1. HfCoAl2 (space group P4/mmm), Ti dopant on a Hf site, sublattice concentration 1/8: HSE06 electronic density of states near the Fermi level (within about 0.4 eV) 0.377 states/eV per atom, spin polarization P close to the Fermi level -21.85 %, largest local spin magnetic moment μ_spin 1.409 Bohr magnetons
2. IrWO4 (space group I4_1md), +1.6% uniaxial strain parallel to [100]: AM05 electronic density of states near the Fermi level (within about 0.4 eV) 0.500 states/eV per atom
3. Ta6FeRu (space group C2/m), superlattice, 2/2 stacking: PBEsol electronic density of states near the Fermi level (within about 0.4 eV) 0.709 states/eV per atom, Hill-averaged shear modulus GH 89.24 GPa, VRH Young's modulus 237.6 GPa, Poisson's ratio (Hill) 0.331, polycrystalline longitudinal elastic wave velocity vl 4.690 km s⁻¹, aggregate shear-wave velocity VS 2.357 km s⁻¹
4. CaRuP (space group P4/nmm): PBEsol electronic density of states near the Fermi level (within about 0.4 eV) 0.597 states/eV per atom, highest Γ-point phonon frequency of the simulation cell 360.0 cm⁻¹